Tl<sub>3</sub>AgF<sub>6</sub> (C2/m) by r²SCAN shifted to the HSE06 gap => refractive index at 589 nm (along b) 1.92, refractive index at 589 nm (at 9° from c) 1.93, refractive index at 589 nm (nearly perpendicular to the bc plane) 1.95
Ni(VO)<sub>2</sub>(PO<sub>4</sub>)<sub>2</sub>·4H<sub>2</sub>O (I4/m) by r²SCAN+U => field gradient Vzz (Ni) 6.01 ×10²¹ V/m², field gradient's asymmetry (Ni) 0.00, quadrupole coupling size (Ni) 23.5 MHz, highest NQR line (Ni) 11.8 MHz, field gradient Vzz (V) 10.8 ×10²¹ V/m², field gradient's asymmetry (V) 0.00
Al<sub>x</sub>Ga<sub>1−x</sub>N (x = 0.4375)/Al<sub>x</sub>Ga<sub>1−x</sub>N (x = 0.875) heterojunction on AlN(0001) by HSE06 + SOC => electron barrier from the first layer into the second 0.632 eV, calculated first layer's gap 4.265 eV, calculated second layer's gap 5.327 eV
Ba<sub>3</sub>YInS<sub>6</sub> (R-3c) by r²SCAN and r²SCAN+rVV10 => electronic permittivity 5.39, ionic permittivity 9.20, refractive index 2.32, birefringence 0.122, reflectance below the gap 0.158, electronic polarisability 41.3 Å³ per formula unit
Hf<sub>3</sub>TeBr<sub>7</sub> (Cm) by r²SCAN+rVV10 shifted to the HSE06 gap => refractive index at long wavelengths 2.41, electronic permittivity 5.79, refractive index at 589 nm 2.64, birefringence at long wavelengths 0.174, birefringence at 589 nm 0.695, onset of direct absorption at 1 per μm 1.11 eV
ZrCo<sub>4</sub>Pd (F-43m) by r2SCAN => energy of formation -0.23 eV per atom
La<sub>2</sub>(SeO<sub>3</sub>)<sub>3</sub> (Pnma), O<sub>i</sub> defect by r²SCAN with HSE06 band edges (remark: further charges may be stable) => transition level above valence band (0/-2) 2.73 eV, transition level below conduction band (0/-2) 2.32 eV
Y<sub>2</sub>AgAu<sub>3</sub>Al<sub>4</sub> (P-4m2) by r2SCAN => electrons per atom (filled shells, Y 4d) 2.1, band centre from the Fermi level (filled shells, Y 4d) -2.18 eV, electrons per atom (filled shells, Ag 4d) 9.7, band centre from the Fermi level (filled shells, Ag 4d) -5.60 eV, electrons per atom (filled shells, Au 5d) 9.5, band centre from the Fermi level (filled shells, Au 5d) -5.67 eV
Mg<sub>7</sub>Ga<sub>5</sub>Sn (Imm2) by r2SCAN => electrons per atom (filled shells, Ga 4s) 1.4, band centre from the Fermi level (filled shells, Ga 4s) -6.07 eV, electrons per atom (filled shells, Ga 4p) 2.8, band centre from the Fermi level (filled shells, Ga 4p) -3.38 eV, electrons per atom (filled shells, Sn 5s) 1.8, band centre from the Fermi level (filled shells, Sn 5s) -6.64 eV
crystalline HfMg on amorphous ZrO2 by r2SCAN (remark: a learned potential made the glass; this method failed its lab check) => effective work function 3.605 eV
C<sub>6</sub>H<sub>4</sub>BaN<sub>2</sub>O<sub>5</sub> (P-1) by r²SCAN+rVV10 => energy above hull 395 meV/atom, cohesive energy 5.22 eV/atom, density 2.62 g/cm³
AlAsO<sub>3</sub> (R-3) by r²SCAN and r²SCAN+rVV10 => electronic permittivity 3.32, ionic permittivity 3.68, refractive index 1.82, birefringence 0.113, reflectance below the gap 0.085, electronic polarisability 6.43 Å³ per formula unit
HfZr<sub>2</sub>Pd (P4/mmm) by r2SCAN (remark: doubtful) => mean Fermi velocity 3.217 10⁵ m/s
K2SrSnS4 (I-42m), -1.5% biaxial strain in the (001) plane by r²SCAN+D3(BJ) => volume 25.6 Å³ per atom
In7GaO12 (C2/c), F on O's site, site 8f at 0.13 0.37 0.04, in the growth that favours it most by r²SCAN with HSE06 band edges (remark: Its formation energy is below zero at every Fermi level, so either the crystal takes up this defect in bulk, or a competing phase that would limit it isn't listed) => formation energy with Fermi level in mid gap -1.61 eV
Sc2O2Se (P21/m), Cr on Sc's site by derived from HSE06, and from the study of a defect (r²SCAN, against HSE06's band edges) => distance of Cr's acceptor level from the nearer band edge 1.18 eV